TaCr5N6 (P-6m2, no. 187) by MACE-MPA-0 (machine-learned potential) -> volume of the conventional unit cell (12 atoms) 104.8 Å³
SnSi2CGe2 (Imm2, no. 44) by PBE -> volume of the conventional unit cell 235.1 Å³, number of atoms in the cell 12
CuCd2AlTe4 (I-42m, no. 121) by HSE06 -> volume of the conventional unit cell 503.0 Å³, number of formula units Z 2, volume per atom 31.44 Å³
NiNb2O6 (P4_2/mnm, no. 136) by PBEsol -> volume of the conventional unit cell 199.6 Å³, number of atoms in the cell 18
PdCoSi4 (R-3m, no. 166) by r2SCAN -> volume of the conventional unit cell (hexagonal axes, 36 atoms) 506.4 Å³
Cd4SSeTe2 (Pmm2, no. 25) by PBE -> volume of the conventional unit cell 203.6 Å³, number of formula units Z 1
Cu2CdHfSe2Te2 (Fmm2, no. 42) by r2SCAN+D3(BJ) -> volume of the conventional unit cell (32 atoms) 850.8 Å³
V3GaB8 (P-6m2) by r2SCAN -> volume of the conventional unit cell (Z = 1) 102.2 Å³